DFT results

BeCa2O3 [Imm2, No. 44] / r2SCAN+D3(BJ)-ATM / unit cell volume (12 atoms) 136.3 Å³
BAl3N2As2 [Cm] / HSEsol / unit cell volume (16 atoms) 218.9 Å³